Crystal	Symmetry	Case	Theory	Work function φ [eV]
Mn3Co	I4/mmm	(001) surface, ending in Mn over Co	DFT (r2SCAN)	3.5